Calculated properties

With PET-OMat-S (machine-learned potential), we obtain for BaAuAgGe$_{2}$ (No. 119) a second-order elastic constant C$_{44}$ of 36.66 GPa, a Hill-averaged Poisson ratio of 0.296, a polycrystalline longitudinal elastic wave velocity v$_{l}$ of 3.412 km/s, a transverse wave speed c$_{T}$ in a polycrystalline solid of 1.836 km/s and a Debye characteristic temperature from elastic data of 212.8 K.
Calculations on Y3Rh9Sn3Ge2 (P-62m) with r2SCAN meta-GGA yield a shear modulus of elasticity of 73.8 GPa, a Young modulus of 192 GPa, a Poisson's ratio (μ) of 0.30, a density of 9.62 g/cm3, a bulk modulus under hydrostatic loading of 163 GPa and a universal anisotropy factor A$_{U}$ of 0.04.
Calculations on PbAg$_{2}$Se$_{2}$ (No. 164) with DFT (PBEsol) yield an average volume per atom of 24 Å^3/atom.
Calculations on a sheet of In3Ga5Se4S4 (Pm) (1 layer) with PET-OMat-S+D3(BJ) (machine-learned potential) yield a cleaving energy of 0.3 J/m².